First-principles data

formula  symmetry  method  ρ [g/cm³]  cohesive energy [eV atom⁻¹]  total DOS at the Fermi energy [per eV per atom]
rhombohedral Y₂Os₂I  #166  r2SCAN+rVV10  8.75  6.08  0.586